First-principles data

Sc4CS2 (space group Cmmm) by DFT-r2SCAN -> product of λ and the phonons' mean square energy in r2SCAN, with any correction for spin-orbit coupling 306 meV², logarithmic mean energy of the phonons that couple in r2SCAN, with any correction for spin-orbit coupling 28.3 meV
ScGe (space group Cmcm) by DFT-r2SCAN -> product of λ and the phonons' mean square energy in r2SCAN, with any correction for spin-orbit coupling 142 meV², logarithmic mean energy of the phonons that couple in r2SCAN, with any correction for spin-orbit coupling 19.9 meV